Simulation summary

* tungsten, migration of the Ge_{W}–V_{W} pair: DFT-r2SCAN migration barrier (in all three dimensions) 2.26 eV, top of the highest hop in which the guest moves 0.20 eV, activation energy of diffusion 5.30 eV, vacancy formation energy 3.67 eV, solute-vacancy binding energy (positive if they attract) 0.64 eV
* Ni₄MnY (No. 216), double counting: fixed, bands: r2scan, kelvin: 600: r2SCAN+DMFT at 600 K with a fixed double counting magnetic ions' share of the states at the poorer edge of the gap by DMFT, taken as 0 if there is no gap or a wide band sets it 0.00 %, mean lasting moment of the Mn atoms by DMFT 3.84 μB
* CoTiSi (No. 62), (101)-oriented surface: DFT-r2SCAN work function 3.9 eV
* BeCdS₂ (No. 33), calculated at 300 K: DFT-r2SCAN frequency below which heat is carried in 100 nm grains (50%) 51 cm-1, frequency below which heat is carried in 100 nm grains (90%) 215 cm-1
* ZnAu₂ (No. 63): DFT-r2SCAN states at the Fermi level 0.23 per eV per atom
* Ag₂TeCl₆ (No. 148): r2SCAN+rVV10 electron density of states mass 3.7 m_e, effective density of conduction states at 300 K 1.8e+20 per cm³, distance to the next conduction band 0.15 eV, hole mass 2.7 m_e, hole density of states mass 9.1 m_e, effective density of valence states at 300 K 6.9e+20 per cm³
* ZrCuSiAs-type LaMnAsO (P4/nmm): DFT-r2SCAN rms displacement along one axis at 0 K (La) 0.033 Å, rms displacement along one axis at 0 K (Mn) 0.046 Å, rms displacement along one axis at 0 K (As) 0.042 Å, rms displacement along one axis at 0 K (O) 0.057 Å
* D019 GaFe₃ (No. 194), biaxial ε∥ = -0.8%, (101̄0) plane: DFT-r2SCAN lowest optical phonon at the zone centre (negative if imaginary) -48.50 cm⁻¹